- Mg3Ni2Pd4Sb3 [Imm2]: DFT (PBEsol) volume of the unit cell (24 atoms) 384.4 Å³, volume per atom 16.02 Å³
- 2H-BaNiO3 [P6_3/mmc]: DFT (r2SCAN) volume of the unit cell 132.1 Å³, number of formula units Z 2
- Ti2W2RuCu3 [I4mm]: MACE-MPA-0 (machine-learned potential) volume of the unit cell 229.7 Å³, number of formula units Z 2
- CaYRh2 [Fm-3m]: hybrid DFT (HSE06) volume of the unit cell (Z = 4) 313.6 Å³
- Ca26ZnO27 [Fm-3m]: r2SCAN0 volume of the unit cell 2912 Å³, number of atoms in the cell 216
- 4H-SiC [P6_3mc]: DFT-LDA volume of the unit cell 81.46 Å³, number of formula units Z 4
- Li3GaO3 [R-3]: r2SCAN+rVV10 volume of the unit cell (hexagonal axes, 42 atoms) 360.8 Å³
- NiSb3(PO4)6 [R3]: r2SCAN+U volume of the unit cell (hexagonal axes) 1317 Å³, number of atoms in the cell 102, volume per atom 12.91 Å³
- Pb2TiZrO6 [Pmm2]: SevenNet-0 (machine-learned potential) volume of the unit cell 145.0 Å³, number of formula units Z 1
- MgAl2SiO6 [P-3m1]: r2SCAN+D3(BJ) volume of the unit cell (10 atoms) 99.32 Å³
- BaTiP2 [R-3m]: DFT (r2SCAN) volume of the unit cell (hexagonal axes) 273.4 Å³, number of formula units Z 3
- Sc4Zn [I4/mmm]: DFT (r2SCAN) volume of the unit cell 226.6 Å³, number of atoms in the cell 10, volume per atom 22.66 Å³